We ran r2SCAN meta-GGA on MgMn2S4 (Imma) and found that its nearest neighbours (Mn–S) is 2.38 Å and its nearest neighbours (Mg–S) is 2.56 Å.
When Ba5CrN5 (C2/m) (T = 300 K) is calculated with r2SCAN+rVV10, the frequency below which heat is carried (50%) is 30 cm-1 and the frequency below which heat is carried (90%) is 73 cm-1.
When holes in BaBi2Se4 (Cmcm) is calculated with HSE06 + spin-orbit coupling, the highest power factor over relaxation time (300 K) is 17 ×10¹⁰ W/(m K² s), the highest power factor over relaxation time (600 K) is 33 ×10¹⁰ W/(m K² s) and the highest power factor over relaxation time (900 K) is 41 ×10¹⁰ W/(m K² s).
We ran r2SCAN meta-GGA on HBO2 (P1) and found that its hydrostatic piezoelectric coefficient is 7.1 pC/N, its largest piezoelectric shear coefficient is 18.2 pC/N, its largest coupling of a shear thickness vibration is 19.5 % and its sensing figure of a clamped film is 29.7 GV/m.
When RbAu2As (Cmcm) is calculated with r2SCAN+rVV10, the energy above hull is 36 meV/atom, the cohesive energy is 3.22 eV/atom, the density is 7.80 g/cm³ and the formation energy with spin-orbit coupling is -0.317 eV/atom.
We ran r2SCAN meta-GGA on Sr8NiMn2N8 (C2/m) and found that its elastic constant (C11) is 103 GPa, its elastic constant (C12) is 37.5 GPa, its elastic constant (C13) is 39.8 GPa, its elastic constant (C22) is 148 GPa, its elastic constant (C23) is 44.4 GPa and its elastic constant (C33) is 115 GPa.
We ran r2SCAN meta-GGA on Al-site Nb in non-crystalline Al50N50 (at.%) (site-averaged) (remark: the same calculation in HSE06 failed its lab check in oxides; a learned potential made the glass) and found that its transition level above valence band (+2/+1) is 1.08 eV, its transition level above valence band (+1/0) is 1.95 eV and its transition level above valence band (0/-1) is 2.72 eV.
When RbMgSb (P4/nmm) is calculated with rSCAN, the calculated band gap is 1.47 eV.